| formula | space group | method | result |
|---|---|---|---|
| NiCoSc2 | Amm2 | DFT (r2SCAN) | states at the Fermi level per eV per atom of its element (Sc 3d) 0.62; states at the Fermi level per eV per atom of its element (Co 3d) 0.79; states at the Fermi level per eV per atom of its element (Ni 3d) 0.34 |
| Y4GaS2 | Cmcm | DFT (r2SCAN) | states at the Fermi level per eV per atom of its element (Y 4d) 0.86; states at the Fermi level per eV per atom of its element (Ga 4s) 0.009; states at the Fermi level per eV per atom of its element (Ga 4p) 0.23; states at the Fermi level per eV per atom of its element (S 3p) 0.049 |
| Ni5YGe3 | Pnma | DFT (r2SCAN) | states at the Fermi level per eV per atom of its element (Y 4d) 0.52; states at the Fermi level per eV per atom of its element (Ni 3d) 0.48; states at the Fermi level per eV per atom of its element (Ge 4s) 0.021; states at the Fermi level per eV per atom of its element (Ge 4p) 0.30 |
| Pt9Y2Ca | R-3m | DFT (r2SCAN) | states at the Fermi level per eV per atom of its element (Ca 3d) 0.26; states at the Fermi level per eV per atom of its element (Y 4d) 0.48; states at the Fermi level per eV per atom of its element (Pt 5d) 0.63 |
| In2RhNi | P4/mmm | DFT (r2SCAN) | states at the Fermi level per eV per atom of its element (Ni 3d) 0.67; states at the Fermi level per eV per atom of its element (Rh 4d) 0.87; states at the Fermi level per eV per atom of its element (In 5s) 0.041; states at the Fermi level per eV per atom of its element (In 5p) 0.27 |
| CuCo5Ti6 | Immm | DFT (r2SCAN) | states at the Fermi level per eV per atom of its element (Ti 3d) 0.82; states at the Fermi level per eV per atom of its element (Co 3d) 0.24; states at the Fermi level per eV per atom of its element (Cu 3d) 0.17 |
| IrY3C4 | C2/m | DFT (r2SCAN) | states at the Fermi level per eV per atom of its element (Y 4d) 0.38; states at the Fermi level per eV per atom of its element (Ir 5d) 0.13; states at the Fermi level per eV per atom of its element (C 2p) 0.11 |
| Zn4Ca3Si4 | Immm | DFT (r2SCAN) | states at the Fermi level per eV per atom of its element (Ca 3d) 0.16; states at the Fermi level per eV per atom of its element (Zn 3d) 0.007; states at the Fermi level per eV per atom of its element (Si 3p) 0.16 |
| Au6PtPd5 | Immm | DFT (r2SCAN) | states at the Fermi level per eV per atom of its element (Pd 4d) 0.59; states at the Fermi level per eV per atom of its element (Pt 5d) 0.85; states at the Fermi level per eV per atom of its element (Au 5d) 0.14 |
| Pd6RhMg5 | Immm | DFT (r2SCAN) | states at the Fermi level per eV per atom of its element (Rh 4d) 1.44; states at the Fermi level per eV per atom of its element (Pd 4d) 0.19 |
| LaY4Cu5 | P4/mmm | DFT (r2SCAN) | states at the Fermi level per eV per atom of its element (La 5d) 1.18; states at the Fermi level per eV per atom of its element (La 4f) 0.11; states at the Fermi level per eV per atom of its element (Y 4d) 0.71; states at the Fermi level per eV per atom of its element (Cu 3d) 0.098 |
| PtPdZrSc | F-43m | DFT (r2SCAN) | states at the Fermi level per eV per atom of its element (Sc 3d) 0.78; states at the Fermi level per eV per atom of its element (Zr 4d) 1.23; states at the Fermi level per eV per atom of its element (Pd 4d) 0.28; states at the Fermi level per eV per atom of its element (Pt 5d) 0.29 |
| La4GeSbTe2 | P2/m | r2SCAN+rVV10 | states at the Fermi level per eV per atom of its element (La 5d) 0.43; states at the Fermi level per eV per atom of its element (La 4f) 0.061; states at the Fermi level per eV per atom of its element (Ge 4s) 0.001; states at the Fermi level per eV per atom of its element (Ge 4p) 0.10; states at the Fermi level per eV per atom of its element (Sb 5s) 0.001; states at the Fermi level per eV per atom of its element (Sb 5p) 0.063 |
| Bi3Ca10Sb3 | P-62m | r2SCAN+rVV10 | states at the Fermi level per eV per atom of its element (Ca 3d) 0.093; states at the Fermi level per eV per atom of its element (Bi 6s) 0.004; states at the Fermi level per eV per atom of its element (Bi 6p) 0.021; states at the Fermi level per eV per atom of its element (Sb 5s) 0.004; states at the Fermi level per eV per atom of its element (Sb 5p) 0.020 |
| Fe21Zr2B6 | Fm-3m | DFT (r2SCAN) | states at the Fermi level per eV per atom of its element (Zr 4d) 0.27; states at the Fermi level per eV per atom of its element (Fe 3d) 0.57; states at the Fermi level per eV per atom of its element (B 2p) 0.14 |
| Ag3Pd4Mg | I4/mmm | DFT (r2SCAN) | states at the Fermi level per eV per atom of its element (Pd 4d) 0.35; states at the Fermi level per eV per atom of its element (Ag 4d) 0.051 |
| Ir2CsSb2 | I4/mmm | r2SCAN+rVV10 | states at the Fermi level per eV per atom of its element (Ir 5d) 0.28; states at the Fermi level per eV per atom of its element (Sb 5s) 0.010; states at the Fermi level per eV per atom of its element (Sb 5p) 0.31 |
| Au3O4 | P2_1/c | DFT (r2SCAN) | states at the Fermi level per eV per atom of its element (Au 5d) 0.40; states at the Fermi level per eV per atom of its element (O 2p) 0.28 |
| WSc | P4/nmm | DFT (r2SCAN) | states at the Fermi level per eV per atom of its element (Sc 3d) 0.51; states at the Fermi level per eV per atom of its element (W 5d) 0.67 |
| In3AuPt2Y3 | P-62m | DFT (r2SCAN) | states at the Fermi level per eV per atom of its element (Y 4d) 0.64; states at the Fermi level per eV per atom of its element (Pt 5d) 0.17; states at the Fermi level per eV per atom of its element (Au 5d) 0.060; states at the Fermi level per eV per atom of its element (In 5s) 0.023; states at the Fermi level per eV per atom of its element (In 5p) 0.47 |
| CoTiZr | Imma | DFT (r2SCAN) | states at the Fermi level per eV per atom of its element (Zr 4d) 0.69; states at the Fermi level per eV per atom of its element (Ti 3d) 0.75; states at the Fermi level per eV per atom of its element (Co 3d) 0.37 |
| BiGa5 | Cmmm | DFT (r2SCAN) | states at the Fermi level per eV per atom of its element (Ga 4s) 0.095; states at the Fermi level per eV per atom of its element (Ga 4p) 0.25; states at the Fermi level per eV per atom of its element (Bi 6s) 0.053; states at the Fermi level per eV per atom of its element (Bi 6p) 0.40 |
| NbPtB | Cmcm | DFT (r2SCAN) | states at the Fermi level per eV per atom of its element (Nb 4d) 0.64; states at the Fermi level per eV per atom of its element (Pt 5d) 0.30; states at the Fermi level per eV per atom of its element (B 2p) 0.077 |
| Pd14FeTi | P4/mmm | DFT (r2SCAN) | states at the Fermi level per eV per atom of its element (Ti 3d) 0.39; states at the Fermi level per eV per atom of its element (Fe 3d) 0.57; states at the Fermi level per eV per atom of its element (Pd 4d) 0.78 |
| In4Mg6Ba | P-6m2 | DFT (r2SCAN) | states at the Fermi level per eV per atom of its element (Ba 5d) 0.39; states at the Fermi level per eV per atom of its element (In 5s) 0.039; states at the Fermi level per eV per atom of its element (In 5p) 0.50 |
| Cu5Pd6Mg | Immm | DFT (r2SCAN) | states at the Fermi level per eV per atom of its element (Pd 4d) 0.16; states at the Fermi level per eV per atom of its element (Cu 3d) 0.16 |
| Zn4CuPt3 | I4/mmm | DFT (r2SCAN) | states at the Fermi level per eV per atom of its element (Pt 5d) 0.16; states at the Fermi level per eV per atom of its element (Cu 3d) 0.092; states at the Fermi level per eV per atom of its element (Zn 3d) 0.008 |
| Sc2NbRh5 | Pbam | DFT (r2SCAN) | states at the Fermi level per eV per atom of its element (Sc 3d) 0.25; states at the Fermi level per eV per atom of its element (Nb 4d) 0.38; states at the Fermi level per eV per atom of its element (Rh 4d) 0.53 |
| Zn2MgCuS4 | I-42m | DFT (r2SCAN) | states at the Fermi level per eV per atom of its element (Cu 3d) 1.74; states at the Fermi level per eV per atom of its element (Zn 3d) 0.049; states at the Fermi level per eV per atom of its element (S 3p) 0.76 |
| Ir3BaGe2 | P6/mmm | DFT (r2SCAN) | states at the Fermi level per eV per atom of its element (Ba 5d) 0.15; states at the Fermi level per eV per atom of its element (Ir 5d) 0.33; states at the Fermi level per eV per atom of its element (Ge 4s) 0.029; states at the Fermi level per eV per atom of its element (Ge 4p) 0.21 |
| Fe2BaC2 | I4/mmm | DFT (r2SCAN) | states at the Fermi level per eV per atom of its element (Ba 5d) 0.27; states at the Fermi level per eV per atom of its element (Fe 3d) 0.79; states at the Fermi level per eV per atom of its element (C 2p) 0.11 |
| Au4SnBi2Sb | I4/mmm | r2SCAN+rVV10 | states at the Fermi level per eV per atom of its element (Au 5d) 0.10; states at the Fermi level per eV per atom of its element (Sn 5s) 0.047; states at the Fermi level per eV per atom of its element (Sn 5p) 0.51; states at the Fermi level per eV per atom of its element (Bi 6s) 0.026; states at the Fermi level per eV per atom of its element (Bi 6p) 0.60; states at the Fermi level per eV per atom of its element (Sb 5s) 0.036 |